First-principles data

With r2SCAN, we obtain for In<sub>2</sub>AlCu<sub>3</sub>Ag<sub>6</sub> [C2/m] an average distance from Al to its 12 nearest neighbors of 2.801 Å and an average distance from In to its 12 nearest neighbors of 2.875 Å.

Calculations on SnZnMgO<sub>4</sub> [Imma] with PBEsol yield a wavenumber of the lowest-lying optical phonon at the Brillouin zone centre (negative if imaginary) of 109.5 cm-1, an average ε<sub>∞</sub> of 4.065, a direction-averaged lattice contribution to the thermal conductivity at room temperature of 18.17 W/mK, a κ<sub>l</sub>,avg (300 K, no isotope scattering) of 18.71 W/mK and an isotropically averaged refractive index n(λ → ∞) of 2.016.

With r2SCAN, we obtain for In (indium) [Cmcm] a ρλ along the worst axis of 9.12 ×10⁻¹⁶ Ω m².

Calculations on Mn<sub>2</sub>CaO<sub>4</sub> [Cmcm] with r²SCAN+U (remark: has imaginary modes) yield a largest imaginary phonon frequency of -352 cm-1.